First-principles data

Calculations on Co1 Ni1 Si2 (P2$_{1}$) with optB88-vdW (remark: doubtful: it includes the strain energy of another functional's geometry) yield an E$_{f}$ of -0.40 eV per atom.

With HSE06, we obtain for Au1 Ba1 Sb1 Sr1 (F$\bar{4}$3m) an E$_{f}$ of -1.00 eV per atom.

Calculations on Au2Ga (Cmc21) with r2SCAN yield an E$_{f}$ of -0.14 eV per atom.

With r2SCAN, we obtain for Ca8 Cu1 Pt2 (Cm) an E$_{f}$ of -0.41 eV per atom.

With TM, we obtain for Cr1 F6 Y1 (R$\bar{3}$) (remark: doubtful: it includes the strain energy of another functional's geometry) an E$_{f}$ of -3.45 eV per atom.

With r2SCAN, we obtain for a randomly mixed alloy of Bi$_{0.75}$Sc$_{0.25}$VO$_{4}$ (I4$_{1}$/amd) an E$_{f}$ of -2.36 eV per atom.

Calculations on Co3 Ga1 Y4 (Pmm2) with r2SCAN yield an E$_{f}$ of -0.21 eV per atom.

Calculations on Hf1 Nb1 Ru2 (Pmma) with r2SCAN yield an E$_{f}$ of -0.54 eV per atom.

Calculations on YHBrCl (R3m) with r2SCAN+rVV10 yield an E$_{f}$ of -1.93 eV per atom.

With r2SCAN, we obtain for Ag3 Al3 Zn5 (R3m) an E$_{f}$ of 0.00 eV per atom.

Calculations on Ba2Cu2O5 (Pna21) with r2SCAN yield an E$_{f}$ of -1.74 eV per atom.

With r2SCAN+rVV10, we obtain for K2 Np1 Pb1 Se4 (P2/m) an E$_{f}$ of -1.40 eV per atom.

Calculations on CdC$_{12}$N$_{2}$H$_{10}$Br$_{2}$ (P$\bar{1}$) with r2SCAN+rVV10 yield an E$_{f}$ of -0.11 eV per atom.

With r2SCAN, we obtain for Ba3 P3 Ru1 (P1) an E$_{f}$ of -1.14 eV per atom.

With SevenNet-l3i5 (machine-learned potential), we obtain for Cu12In3Sn (P4/mmm) an E$_{f}$ of 0.02 eV per atom.

With r2SCAN+U, we obtain for spinel Ni$_{2}$CoO$_{4}$ (Fd$\bar{3}$m) an E$_{f}$ of -1.13 eV per atom.

With optB88-vdW, we obtain for Ge3 Pd4 Ti1 (I4/mmm) (remark: doubtful: it includes the strain energy of another functional's geometry) an E$_{f}$ of -0.36 eV per atom.

Calculations on BiGaO2(CO3) (Pnma) with r2SCAN+rVV10 yield an E$_{f}$ of -1.57 eV per atom.

Calculations on As1 Ba2 Pd6 Si1 (R$\bar{3}$m) with HSE06 yield an E$_{f}$ of -0.87 eV per atom.

Calculations on Cl6 La1 Y1 (R$\bar{3}$) with r2SCAN+rVV10 yield an E$_{f}$ of -2.70 eV per atom.

With PBEsol, we obtain for GaAl3AsP2Bi (Cm) an E$_{f}$ of -0.26 eV per atom.

With r2SCAN, we obtain for Al3 Au1 Sr1 (I4mm) an E$_{f}$ of -0.54 eV per atom.

With r2SCAN, we obtain for PtCuAg (I4mm) an E$_{f}$ of -0.05 eV per atom.

Calculations on Ba3 Ge4 O14 Sc2 (C2) with r2SCAN yield an E$_{f}$ of -2.72 eV per atom.

With r2SCAN, we obtain for Ge2 Te2 Zr5 (Cmce) an E$_{f}$ of -0.93 eV per atom.

With PBEsol, we obtain for As2 Ga3 In3 P4 (C222) (superlattice, 2/2 stacking) an E$_{f}$ of -0.26 eV per atom.

Calculations on Cu1 F9 K3 Pd2 (C2/m) with r2SCAN yield an E$_{f}$ of -2.20 eV per atom.

Calculations on copper indium telluride (CuInTe$_{2}$) (Pmn2$_{1}$) with r2SCAN yield an E$_{f}$ of -0.32 eV per atom. In the lab, CuInTe2 (I-42d) shows a formation enthalpy of -107.1 kJ/mol, or -0.2775 eV/atom.

With PBEsol, we obtain for Ag3Te (I4/mmm) an E$_{f}$ of 0.04 eV per atom.

With r2SCAN+rVV10, we obtain for Ga2 Se3 Te1 Zn1 (P1) an E$_{f}$ of -0.67 eV per atom.

With r2SCAN+U+rVV10, we obtain for Br6 Cs1 Sc1 V1 (P312) an E$_{f}$ of -1.72 eV per atom.

With PBEsol+D3(BJ), we obtain for BeAu2Br4 (I-42m) (remark: doubtful: it includes the strain energy of another functional's geometry) an E$_{f}$ of -0.42 eV per atom.